DFT results

When WP₂Se₇ [P1, No. 1] is calculated with r2SCAN+rVV10, the total magnetic moment is 0.00 μB per formula unit. When KNp(AsO₄)₂ [C2/m, No. 12] is calculated with r2SCAN+U, the total magnetic moment is 2.00 μB/formula unit. We ran LDA+SOC on vanadium ditelluride (VTe₂) [P-6m2, No. 187] (remark: other calculations of this phase find no net moment) and found that its net magnetic moment is 0.83 μB/formula unit. When CoWF₆ [R-3, No. 148] is calculated with DFT (PBEsol), the magnetic moment per formula unit is 1.00 μB. We ran PBE+U on BaLa₃Ni₂O₈ [Amm2, No. 38] and found that its magnetic moment is 3.00 μB/formula unit. We ran r2SCAN+rVV10 on C₂₀H₄₀CuN₆O₆ [P-1, No. 2] and found that its magnetic moment is 1.00 μB/formula unit. When AlV₄S₈ [F-43m, No. 216] is calculated with rev-vdW-DF2, the net magnetic moment is 0.99 μB/formula unit. When Na₃AmSb₂ [P-3m1, No. 164] is calculated with r2SCAN+rVV10, the magnetic moment per formula unit is 0.00 μB. When LiMgSb [P63mc] is calculated with r2SCAN+rVV10, the total magnetic moment is 0.00 μB per formula unit. We ran DFT (r2SCAN) on RuB2 [R-3m] and found that its net magnetic moment is 0.00 μB per formula unit. When BeThN₂ [Pna2₁, No. 33] is calculated with DFT (r2SCAN), the net magnetic moment is 0.00 μB per formula unit. When 3R-ZrCl2 [R3m] is calculated with HSE06+D3, the total spin moment is 0.00 μB per formula unit. We ran DFT (r2SCAN) on LiMo₂Al₅ [P4/mmm, No. 123] and found that its total magnetic moment is 0.00 μB per formula unit. We ran r2SCAN+U on Cd₃Ge₃Mo₂O₁₂ [Ia-3d, No. 230] and found that its total magnetic moment is 0.00 μB/formula unit. When Pb₂CoTeO₆ [R-3, No. 148] is calculated with DFT (r2SCAN) (remark: other calculations of this phase find no net moment), the total magnetization per formula unit is 3.0 Bohr magnetons. We ran DFT (PBEsol) on ScZr₂Pt₂ [I4/mmm, No. 139] and found that its total magnetic moment per formula unit is 0.00 μB.